Calculated properties

r2SCAN gives orthorhombic ordered Al₀.₄Ga₀.₆P in Imm2 a volume of the unit cell (20 atoms) of 407.6 Å³ and a volume per atom of 20.38 Å³.
PET-OMAD-S (machine-learned potential) gives tetragonal MgPbBi₂ in P4/mmm a volume of the unit cell (Z = 1) of 112.9 Å³ and a volume per atom of 28.23 Å³.
r2SCAN gives monoclinic BaPO₃F in P2₁/c a volume of the unit cell of 720.5 Å³, a number of formula units Z of 8 and a volume per atom of 15.01 Å³.
PBEsol gives orthorhombic CsTl₂CuTiTe₄ in P2₁2₁2₁ a volume of the unit cell (Z = 4) of 1221 Å³.
r2SCAN predicts that tetragonal BaPbTi₂O₆ in I4mm has a volume of the unit cell (20 atoms) of 260.4 Å³.
r2SCAN predicts that ScAgHfSe4 in Imma has a volume of the unit cell of 701.0 Å³ and a number of formula units Z of 4.
r2SCAN+rVV10 gives trigonal K₂Pt(CN)₆ in P3̄1m a volume of the unit cell (Z = 1) of 310.8 Å³ and a volume per atom of 20.72 Å³.
r2SCAN+rVV10 predicts that cubic RbAuI₂ in Pa3̄ has a volume of the unit cell (16 atoms) of 676.5 Å³ and a volume per atom of 42.28 Å³.
PBEsol gives In2GaAs3 in I-4m2 a volume of the unit cell (Z = 2) of 316.1 Å³ and a volume per atom of 26.34 Å³.
r2SCAN gives tetragonal AgIn₅Se₈ in P4̄2m a volume of the unit cell of 407.5 Å³ and a number of atoms in the cell of 14.
LDA predicts that rhombohedral GaAlO₃ in R3̄c has a volume of the unit cell (hexagonal axes) of 272.3 Å³ and a number of atoms in the cell of 30.
r2SCAN predicts that rhombohedral MnB₂ in R3̄m has a volume of the unit cell (hexagonal axes, Z = 6) of 143.1 Å³.
PET-OMAD-S (machine-learned potential) gives orthorhombic ordered WGe₀.₅Si₀.₅O₄ in Pmmm a volume of the unit cell (12 atoms) of 120.5 Å³.
PBE+U predicts that cubic MgMn₃Cr₄O₁₂ in Im3̄ has a volume of the unit cell of 411.2 Å³ and a number of atoms in the cell of 40.
r2SCAN+D3(BJ) gives orthorhombic NbVMo₂Se₆Te₂ in Imm2 a volume of the unit cell (24 atoms) of 536.8 Å³ and a volume per atom of 22.36 Å³.
r2SCAN+rVV10 gives orthorhombic CsSmCdTe₃ in Cmcm a volume of the unit cell (Z = 4) of 904.8 Å³.
PBE gives orthorhombic Al₂O₃ in Pnnm a volume of the unit cell (Z = 2) of 138.2 Å³.
r2SCAN predicts that monoclinic Sr₆Au₃N in P2₁/c has a volume of the unit cell (Z = 2) of 627.2 Å³.
r2SCAN+rVV10 gives trigonal Y₂Tl₂C in P3̄m1 a volume of the unit cell (Z = 1) of 116.0 Å³ and a volume per atom of 23.19 Å³.
PET-MAD-S 1.6 (machine-learned potential) gives wurtzite MgSe in P63mc a volume of the unit cell (4 atoms) of 105.6 Å³ and a volume per atom of 26.39 Å³.
r2SCAN gives tetragonal LaRhCuGa₂ in I4̄m2 a volume of the unit cell (10 atoms) of 187.6 Å³.
HSE06 gives tetragonal TaAg in P4/mmm a volume of the unit cell of 34.85 Å³ and a number of formula units Z of 1.
r2SCAN gives trigonal CaMnZnP₂ in P3m1 a volume of the unit cell of 96.20 Å³ and a number of atoms in the cell of 5.
PET-OMat-S (machine-learned potential) predicts that tetragonal Hf₂TiN₃ in I4/mmm has a volume of the unit cell of 133.5 Å³ and a number of atoms in the cell of 12.